Computed values

When BiScO3 [P21/c] is calculated with r2SCAN, the n-type DOS effective mass is 1.0 mₑ, the effective density of states at the conduction band edge at 300 K is 2.6e+19 cm^-3, the gap to the next-higher conduction band is 0.05 eV, the m_h is 4.7 mₑ, the valence-band density-of-states effective mass is 9.6 mₑ and the effective valence band density of states (300 K) is 7.5e+20 cm^-3.
We ran HSE06 on Sb on In's site in amorphous In2O3 (mean over sites) (remark: this method missed its lab check; a learned potential made the glass) and found that its vertical trap level above the valence band edge for q = 0 → +1 is 0.99 eV and its E_C − E_t, vertical transition 0 → +1 is 1.14 eV.
We ran r2SCAN on BaZnIn2Sn [I4mm] and found that its zz component of the Ba electric-field-gradient tensor in its principal axis system is 3.81 ×10²¹ V/m², its asymmetry parameter of the electric field gradient at Ba is 0.00, its abs(C_Q) for Ba is 21.7 MHz, its highest Ba NQR frequency is 10.9 MHz, its zz component of the Zn electric-field-gradient tensor in its principal axis system is -0.14 ×10²¹ V/m² and its asymmetry parameter of the electric field gradient at Zn is 0.00.
When ZrTaNi₂Si₄ [P4mm] is calculated with PET-OMat-S (machine-learned potential), the bulk elastic modulus is 153 GPa.